Task: estimate the DFT (r2SCAN) result for Au1 Cu1 Ta2 (space group Pmm2).
Answer: principal component of the electric field gradient at the copper site -1.35 ×10²¹ V/m², quadrupole asymmetry parameter for copper 0.91, size of the Cu NMR quadrupolar coupling C$_{Q}$ 7.20 MHz and highest pure quadrupole resonance frequency of copper 4.07 MHz

Task: estimate the r²SCAN+U result for Cd1 Cl2 Cu2 O6 Se2 (space group C2/c).
Answer: principal component of the electric field gradient at the selenium site -35.7 ×10²¹ V/m², quadrupole asymmetry parameter for selenium 0.11, principal component of the electric field gradient at the chlorine site -5.17 ×10²¹ V/m², quadrupole asymmetry parameter for chlorine 0.28, size of the Cl NMR quadrupolar coupling C$_{Q}$ 10.2 MHz and highest pure quadrupole resonance frequency of chlorine 5.17 MHz

Task: estimate the DFT (r2SCAN) result for SrAu4Si (space group Cmcm).
Answer: principal component of the electric field gradient at the strontium site -0.77 ×10²¹ V/m², quadrupole asymmetry parameter for strontium 0.45, size of the Sr NMR quadrupolar coupling C$_{Q}$ 5.67 MHz and highest pure quadrupole resonance frequency of strontium 0.930 MHz

Q: What does r²SCAN+rVV10 give for SrSb2S4 (space group Cmcm)?
A: The principal component of the electric field gradient at the strontium site is 5.12 ×10²¹ V/m², the quadrupole asymmetry parameter for strontium is 0.21, the size of the Sr NMR quadrupolar coupling C$_{Q}$ is 37.8 MHz, the highest pure quadrupole resonance frequency of strontium is 6.27 MHz, the principal component of the electric field gradient at the antimony site is -4.17 ×10²¹ V/m² and the quadrupole asymmetry parameter for antimony is 0.17.